{"compound": "HfTiZnIn", "space_group": "P4mm", "method": "DFT-r2SCAN", "conventional cell volume (4 atoms) [Å³]": 73.27}
{"compound": "InGa3Sb4", "space_group": "P-43m", "method": "PBEsol0", "unit-cell volume [Å³]": 234.2, "number of formula units Z": 1}
{"compound": "Mn2FeSnO6", "space_group": "P1", "method": "r²SCAN+U", "volume of the conventional unit cell [Å³]": 110.7, "number of formula units Z": 1}
{"compound": "MoRe2B", "space_group": "Cmcm", "method": "DFT-r2SCAN", "unit-cell volume [Å³]": 200.6, "number of formula units Z": 4, "volume per atom [Å³]": 12.54}
{"compound": "BiMoO4", "space_group": "P-1", "method": "r²SCAN+rVV10", "unit cell volume (48 atoms) [Å³]": 617.8, "volume per atom [Å³]": 12.87}
{"compound": "GeSi7", "space_group": "P-4m2", "method": "DFT-PBEsol", "volume of the unit cell [Å³]": 162.6, "number of formula units Z": 1}
{"compound": "SrVHO2", "space_group": "P4/mmm", "method": "DFT-r2SCAN", "cell volume V (Z = 1) [Å³]": 56.50, "volume per atom [Å³]": 11.30}
{"compound": "KCO2(NO3)", "space_group": "Amm2", "method": "DFT-PBEsol", "unit cell volume (16 atoms) [Å³]": 289.8, "volume per atom [Å³]": 18.11}
{"compound": "alpha-AgGaO2", "space_group": "R-3m", "method": "LAK", "conventional cell volume (hexagonal axes, Z = 3) [Å³]": 150.2}
{"compound": "Ta2Mo2Se7Te", "space_group": "Pm", "method": "PBE+D3(BJ)", "volume of the unit cell [Å³]": 253.1, "number of formula units Z": 1}
{"compound": "AuSbSe", "space_group": "Pca21", "method": "r²SCAN+D4", "volume of the unit cell [Å³]": 316.9, "number of formula units Z": 4}
{"compound": "La2RhPtSi4", "space_group": "Amm2", "method": "DFT-r2SCAN", "conventional cell volume (16 atoms) [Å³]": 307.0}
{"compound": "AlCu", "space_group": "R-3m", "method": "WC", "conventional cell volume (hexagonal axes) [Å³]": 80.57, "number of atoms in the cell": 6}
{"compound": "Ni5Ru", "space_group": "Cmmm", "method": "DFT-r2SCAN", "volume of the unit cell [Å³]": 135.0, "number of formula units Z": 2}
{"compound": "YGe2", "space_group": "P6/mmm", "method": "DFT (LDA)", "unit cell volume (Z = 1) [Å³]": 61.11}
{"compound": "Hf2ZrTiO8", "space_group": "Cmmm", "method": "N12", "cell volume [Å³]": 282.0, "number of atoms in the cell": 24, "volume per atom [Å³]": 11.75}